Formula & Space group & Functional & First-neighbor distance r(Ni–Ni) [angstrom] & Shortest Ta–Ni distance [angstrom] & Shortest Ni–Rh distance [angstrom] \\
\hline
Ta2Ni2Rh & P4/mbm & DFT (r2SCAN) & 2.37 & 2.45 & 2.65 \\